Calculated properties

formula; space group; method; volume [Å³ per atom]
CoNi5Ir; P1; r²SCAN; 11.2